Simulation summary

Q: What does DFT-r2SCAN give for Ga8C3N4 [R-3m]?
A: The unit-cell volume (hexagonal axes) is 537.8 Å³ and the number of atoms in the cell is 45.

Q: What does rev-vdW-DF2 give for Ga2PCl [P-6m2]?
A: The volume of the unit cell is 229.7 Å³ and the number of atoms in the cell is 8.

Q: What does LAK give for Sr2ZnP2 [Cmc21]?
A: The cell volume is 532.2 Å³ and the number of formula units Z is 4.

Task: estimate the DFT-HSE06 result for Mg2PtGaO6 [R3].
Answer: unit cell volume (hexagonal axes) 304.0 Å³ and number of formula units Z 3